{"formula": "Sr2MgGa2", "sg": "C2/m", "xc": "DFT-r2SCAN", "hyperbolic spectral bandwidth Δ(ħω) [eV]": 0.00, "mean imaginary dielectric constant ε₂ due to interband transitions at wavelengths of 800 to 2500 nm": 26}
{"formula": "SrCaGaGe", "sg": "Amm2, #38", "xc": "DFT-r2SCAN", "hyperbolic spectral bandwidth Δ(ħω) [eV]": 0.45, "mean imaginary dielectric constant ε₂ due to interband transitions at wavelengths of 800 to 2500 nm": 8.1}
{"formula": "LaYPd5Ge2", "sg": "P4/mmm, #123", "xc": "DFT-r2SCAN", "hyperbolic spectral bandwidth Δ(ħω) [eV]": 0.00, "mean imaginary dielectric constant ε₂ due to interband transitions at wavelengths of 800 to 2500 nm": 33}
{"formula": "La4B4Br5", "sg": "C2/m", "xc": "r²SCAN+rVV10", "hyperbolic spectral bandwidth Δ(ħω) [eV]": 0.82, "mean imaginary dielectric constant ε₂ due to interband transitions at wavelengths of 800 to 2500 nm": 4.2}
{"formula": "Hf3Rh", "sg": "P4/mmm", "xc": "DFT-r2SCAN", "hyperbolic spectral bandwidth Δ(ħω) [eV]": 0.00, "mean imaginary dielectric constant ε₂ due to interband transitions at wavelengths of 800 to 2500 nm": 42}
{"formula": "Mg3Pd7As4", "sg": "C2/m", "xc": "DFT-r2SCAN", "hyperbolic spectral bandwidth Δ(ħω) [eV]": 0.00, "mean imaginary dielectric constant ε₂ due to interband transitions at wavelengths of 800 to 2500 nm": 31}
{"formula": "Sr2Pt3AgSb4", "sg": "P-4m2, #115", "xc": "DFT-r2SCAN", "hyperbolic spectral bandwidth Δ(ħω) [eV]": 0.00, "mean imaginary dielectric constant ε₂ due to interband transitions at wavelengths of 800 to 2500 nm": 30}
{"formula": "Ba3LaO4", "sg": "I4/mmm", "xc": "DFT-r2SCAN", "hyperbolic spectral bandwidth Δ(ħω) [eV]": 0.00, "mean imaginary dielectric constant ε₂ due to interband transitions at wavelengths of 800 to 2500 nm": 1.7}